First-principles data

According to r²SCAN, scheelite-type ThGeO₄ (101) (terminated by O over Ge, from the bulk band edges) has a CBM depth below vacuum of 2.83 eV. According to HSE, the (001) surface of SrMgB2O5 (space group P21/c) (ending in O over Sr, from the bulk band edges) has a CBM depth below vacuum of 0.38 eV. According to r2SCAN+rVV10, the (110) surface of K2GeAs2 (space group Ibam) (ending in K over As, from the bulk band edges) has a CBM depth below vacuum of 1.17 eV. At the HSE level, the (11-1) surface of Be2Sn2As3P (space group C2) (ending in As over Sn, from the bulk band edges) shows a CBM depth below vacuum of 4.00 eV. According to HSE, a (101̄)-oriented surface of monoclinic iron ruthenium oxide (FeRuO₄) (space group #14) (terminated by 2 O over FeRu, from the bulk band edges) has a CBM depth below vacuum of 6.55 eV. According to r²SCAN, a (100)-oriented surface of tetragonal lanthanum chromium nitride (La₃CrN₅) (space group #140) (terminated by La over 2 N, from the bulk band edges) (remark: The ionisation energy lies outside the usual range, so it may be wrong) has a CBM depth below vacuum of 1.04 eV. At the r²SCAN level, tetragonal Ti₂Sr₂As₂OF₂ (101) (space group #139) (terminated by As over Ti, from the bulk band edges) shows a CBM depth below vacuum of 4.39 eV. According to GGA-PBEsol, tetragonal CuBaSeF (100) (space group #129) (6.2 Å film) has a CBM depth below vacuum of 2.31 eV. According to r2SCAN+rVV10, triclinic CuC₅N₂H₅I (110) (space group #2) (terminated by I over H, from the bulk band edges) has a CBM depth below vacuum of 4.28 eV. According to HSE, stannite SnZnCu₂S₄ (110) (terminated by Cu₂S₂ over ZnSnS₂, from the bulk band edges) has a CBM depth below vacuum of 5.15 eV. At the HSE level, the (110) surface of K2NiO2 (space group I4/mmm) (5.5 Å film) shows a CBM depth below vacuum of 1.11 eV. According to r²SCAN, monoclinic CdCu₂SiTeSe₃ (110) (space group #8) (terminated by half a layer of Te over Cu, from the bulk band edges) has a CBM depth below vacuum of 4.71 eV. According to r²SCAN, a (100)-oriented surface of triclinic strontium hafnium tin oxide (Sr₄Hf₃SnO₁₂) (space group #2) (terminated by 2 O over O and Sr₂Hf₂, from the bulk band edges) has a CBM depth below vacuum of 1.48 eV. At the HSE level, a (110)-oriented surface of orthorhombic sodium niobium oxide (NaNb₃O₈) (space group #72) (terminated by O over O and 2 O, from the bulk band edges) shows a CBM depth below vacuum of 5.41 eV. At the HSE level, cubic CaBa₂SeO₆ (110) (space group #225) (terminated by 2 O over Ba₂CaSeO₂, from the bulk band edges) shows a CBM depth below vacuum of 2.43 eV. At the TASK level, orthorhombic Fr₂TeS₂ (110) (space group #36) (6.4 Å film) shows a CBM depth below vacuum of 0.44 eV. According to r²SCAN, monoclinic CdBa₂B₂O₆ (100) (space group #12) (4.2 Å film) has a CBM depth below vacuum of 1.32 eV. At the OFR2 level, the (100) surface of ZnAlNO (space group Pca21) (11.0 Å film) shows a CBM depth below vacuum of 3.67 eV. According to HSEsol, the (001) surface of Pb2CdS3 (space group Immm) (12.1 Å film) has a CBM depth below vacuum of 3.15 eV. According to r²SCAN, monoclinic Sn₂OF₅ (111̄) (space group #12) (terminated by F over SnO, from the bulk band edges) has a CBM depth below vacuum of 6.02 eV. According to r²SCAN, a (110) film of RbK4F5 (about 11 Å thick ({321} on the underlying cubic axes), with Cs for the outermost K) has a CBM depth below vacuum of 0.39 eV. At the r²SCAN level, orthorhombic LaSiAs₃ (100) (space group #33) (terminated by 2 As over Si, from the bulk band edges) shows a CBM depth below vacuum of 4.38 eV. At the r2SCAN+rVV10 level, stannite-type ZnCu₂SiTe₄ (101) (terminated by half a layer of Zn over Te, from the bulk band edges) shows a CBM depth below vacuum of 4.33 eV. According to r2SCAN+rVV10, the (001) surface of Zn2P2S6 (space group C2/m) (ending in 3 S over P, from the bulk band edges) has a CBM depth below vacuum of 3.81 eV.